First-principles data

compound & symmetry & method & result \\
\hline
BiO$_3$Sc & #161 & r2SCAN+rVV10 & cell volume (hexagonal axes, 30 atoms) 406.5 Å³; volume per atom 13.55 Å³ \\
CsKVF2Br4 & I-4m2 & DFT-r2SCAN & cell volume (Z = 2) 551.2 Å³ \\
AuGaHf & #187 & PET-OMat-S (machine-learned potential) & cell volume (Z = 2) 109.5 Å³ \\
C$_2$SiTi & #156 & PET-OMat-S (machine-learned potential) & cell volume 47.49 Å³; number of atoms in the cell 4 \\
O$_4$SiZn$_2$-I & - & r2SCAN+D3(BJ) & cell volume (hexagonal axes, Z = 18) 1551 Å³; volume per atom 12.31 Å³ \\
PbS$_2$Sn & #2 & rev-vdW-DF2 & cell volume (Z = 4) 403.7 Å³; volume per atom 25.23 Å³ \\
In$_3$La$_2$S$_6$Y & #12 & SevenNet-l3i5 (machine-learned potential) & cell volume (Z = 2) 680.9 Å³; volume per atom 28.37 Å³ \\
Cd$_2$HgSSe$_2$ & #44 & BEEF-vdW & cell volume 355.7 Å³; number of formula units Z 2; volume per atom 29.65 Å³ \\